DFT results

KN₃ (P4/mmm, #123)
functional: PET-MAD-S 1.6 (machine-learned potential)
conventional cell volume: 69.23 Å³
number of formula units Z: 1

GeN₈Sn₃Zn₄ (P1, #1)
functional: r2SCAN+D3(BJ)-ATM
unit cell volume: 205.1 Å³
number of formula units Z: 1

In₂MgO₄ (Cm, #8)
functional: r²SCAN
cell volume V (140 atoms): 1758 Å³

Cu₄O₄V (I4̄, #82)
functional: PBEsol
unit cell volume: 198.0 Å³
number of formula units Z: 2